K2SnSe3 [#2] was studied in AMSET without the carriers' screening of phonons (r2SCAN's bands fitted to HSE06's, with spin-orbit coupling), where its polar optical phonon (POP) fraction of intrinsic electron scattering at 900 K equals 99 %, its n-type power factor anisotropy at 900 K (AMSET, best-axis peak over worst-axis value at the same doping) equals 2.6, its AMSET-calculated best-axis power factor (PF) at 900 K, maximized over electron concentration equals 2.4 μW/(cm K²), its electrical conductivity σ calculated with AMSET for 10¹⁹ cm⁻³ electron doping at 900 K equals 4 S/cm and its AMSET-calculated mobility at 900 K for an electron concentration of 10¹⁹ cm⁻³ equals 3 cm²/(V s).

Pb3(AsO4)2 [P21/c] was studied in AMSET without the carriers' screening of phonons (r2SCAN's bands fitted to HSE06's, with spin-orbit coupling), where its polar optical phonon (POP) fraction of intrinsic electron scattering at 900 K equals 98 %, its n-type power factor anisotropy at 900 K (AMSET, best-axis peak over worst-axis value at the same doping) equals 3.1, its AMSET-calculated best-axis power factor (PF) at 900 K, maximized over electron concentration equals 2.8 μW/(cm K²), its electrical conductivity σ calculated with AMSET for 10¹⁹ cm⁻³ electron doping at 900 K equals 1 S/cm and its AMSET-calculated mobility at 900 K for an electron concentration of 10¹⁹ cm⁻³ equals 0.0 cm²/(V s).